According to DFT-PBEsol, RuNbCN in R3m, #160 has a cell volume V (hexagonal axes) of 126.1 Å³ and a number of atoms in the cell of 12. At the DFT-PBEsol level, ZrPdGe in P-6m2 shows a volume of the unit cell (3 atoms) of 50.33 Å³ and a volume per atom of 16.78 Å³. According to rVV10, AgGeSeS2 in C2/m, #12 has a unit-cell volume of 476.1 Å³ and a number of formula units Z of 4. At the DFT-r2SCAN level, Nb4AlC2 in P6_3/mmc, #194 shows a unit cell volume (14 atoms) of 201.0 Å³. At the DFT-PBEsol level, Hg2ZnTe3 in I-4m2, #119 shows a volume of the unit cell (12 atoms) of 387.2 Å³ and a volume per atom of 32.27 Å³. At the DFT-PBE level, GeSiO4 in P6_3, #173 shows a cell volume of 204.1 Å³ and a number of formula units Z of 2. At the r²SCAN+rVV10 level, FeCo3Ru4Ni6 in Pm, #6 shows a unit cell volume of 163.5 Å³, a number of atoms in the cell of 14 and a volume per atom of 11.68 Å³. According to r²SCAN+rVV10, NdTh in R-3m, #166 has a unit cell volume (hexagonal axes, Z = 6) of 397.9 Å³. At the DFT-r2SCAN level, rhombohedral LiNbO3 in R3c, #161 shows a cell volume V (hexagonal axes, 30 atoms) of 317.4 Å³. According to r²SCAN+rVV10, BeHg2Zn2Se5 in R3m, #160 has a volume of the conventional unit cell (hexagonal axes, Z = 3) of 713.3 Å³. According to SCAN, cubic CsPbCl3 in Pm-3m has a unit-cell volume (5 atoms) of 179.5 Å³ and a volume per atom of 35.91 Å³. At the r²SCAN+rVV10 level, Cs2RbAlSb2 in Ibam, #72 shows a volume of the conventional unit cell of 1005 Å³ and a number of formula units Z of 4. According to PET-OMAD-S (machine-learned potential), SrPtAs2 in P2/m, #10 has a cell volume (4 atoms) of 92.54 Å³. According to revTPSS, L21 Ru2MnGe has a volume of the conventional unit cell (Z = 4) of 209.0 Å³. At the DFT-r2SCAN level, SnWO4 in Pc, #7 shows a unit-cell volume (Z = 2) of 190.6 Å³. According to r²SCAN+rVV10, Na3YBr6 in C2/m, #12 has a volume of the unit cell of 590.6 Å³, a number of atoms in the cell of 20 and a volume per atom of 29.53 Å³.